crystal  symmetry  system  functional  remark  result
NaLiMgS2  I-4m2, #119  -  PBEsol  doubtful  lowest q = 0 optical phonon frequency ν_opt (minus sign if imaginary) -60.92 1/cm
YRhSb  P63mc  -  r²SCAN  -  ρ 8.05 g/cm3; decomposition energy ΔEd (compound minus competing phases) 51 meV per atom; energy of cohesion 5.10 eV per atom; N(EF) 0.63 per eV per atom
Li3TbBi2  P-3m1  -  r²SCAN  -  number of electrons in occupied 5d states per Tb atom 2.0; number of electrons in occupied 6s states per Bi atom 1.7; DOS-weighted average of E − EF over occupied Bi 6s states -11.19 eV; number of electrons in occupied 6p states per Bi atom 4.4; DOS-weighted average of E − EF over occupied Bi 6p states -2.67 eV
Ti3Si0.5Ge0.5C2  P63/mmc, #194  random substitutional alloy  r²SCAN  -  mean nearest-neighbour Ti–Si distance 2.71 angstrom; mean nearest-neighbour Ti–Ge distance 2.73 angstrom; mean nearest-neighbour Si–Si distance 3.05 angstrom; mean nearest-neighbour Si–Ge distance 3.09 angstrom; mean nearest-neighbour Ge–Ge distance 3.10 angstrom
YCu3V4O12  C2/m  -  r2SCAN+U  -  magnetic moment per atom 0.10 μ_B/atom
K3AcPu2Te6  C2/m, #12  -  r2SCAN+rVV10  -  mean Bader atomic volume of potassium 22.6 Å^3; mean Bader atomic volume of actinium 27.4 Å^3; mean Bader atomic volume of plutonium 23.8 Å^3; mean Bader atomic volume of tellurium 52.2 Å^3
Cs2MgTiTe4  Fddd, #70  -  r2SCAN+rVV10  -  abs(CQ) for Mg 4.35 MHz; highest pure quadrupole resonance frequency of magnesium 1.29 MHz; Ti-site Vzz 0.21 ×10²¹ V/m²; EFG asymmetry parameter η at the Ti site 0.43; abs(CQ) for Ti 1.24 MHz; highest pure quadrupole resonance frequency of titanium 0.261 MHz
Hf2ZrN2  R-3m, #166  -  PBEsol + SOC  -  intrinsic resistivity at 300 K 44.0 μΩ·cm